Computed values

VCrGaC [P$\bar{3}$m1]
functional: PBEsol
unit-cell volume (8 atoms): 89.31 Å³